First-principles data

crystal & space group & functional & reflectivity for light of wavelength 450 nm [%] & reflectivity for light of wavelength 550 nm [%] & reflectivity for light of wavelength 633 nm [%] & reflectivity for light of wavelength 650 nm [%] \\
\hline
Mg2ZrNb3N6 & C2/m & DFT-r2SCAN & 37 & 45 & 52 & 52 \\
Sc3Pd5 & Cmmm & DFT-r2SCAN & 45 & 50 & 48 & 49 \\
TiCoPtAl & F-43m & DFT-r2SCAN & 49 & 53 & 48 & 48 \\
Y6Sb2PTe3 & C2/m & r2SCAN+rVV10 & 32 & 29 & 26 & 25 \\